ruthenium molybdenum selenide (RuMo2Se4) [P-1] was studied in r2SCAN+rVV10, where its B0 equals 53 GPa.
ordered Ba0.75Sr0.25CaSi [Pm] was studied in r²SCAN, where its modulus of elasticity in shear equals 21 GPa and its modulus of elasticity equals 53 GPa.
Within r²SCAN, YGe [I41/amd] is found to have a d ln M/d ln V of -1.06 and an inverse volume compressibility of 80.8 GPa.
Ni3Te2 [R32] was studied in r²SCAN, where its principal component of the electric field gradient at the nickel site equals 2.17 ×10²¹ V/m², its asymmetry parameter of the electric field gradient at Ni equals 0.87, its unsigned quadrupole coupling constant (QCC) of Ni equals 8.51 MHz, its highest Ni NQR frequency equals 4.76 MHz, its principal component of the electric field gradient at the tellurium site equals 2.18 ×10²¹ V/m² and its asymmetry parameter of the electric field gradient at Te equals 0.00.
Within HSE06, Cu2GeO3 [Cc] is found to have a calculated energy gap of 1.55 eV.
ScAlN2 [P3m1] (-2.25% uniaxial strain along [11-20], other dimensions held) was studied in r²SCAN, where its calculated energy gap equals 3.52 eV.
Sr on Na's site in Na2PtH6 [Fm-3m] (in equilibrium with the phases into which the crystal would decompose) was studied in r2SCAN with HSE06 band edges, where its defect formation enthalpy with the Fermi energy at midgap equals -1.10 eV.
ordered Zn0.5Cd0.5S0.5Se0.25Te0.25 [Amm2] was studied in LDA, where its volume per atom equals 24.3 Å^3/atom.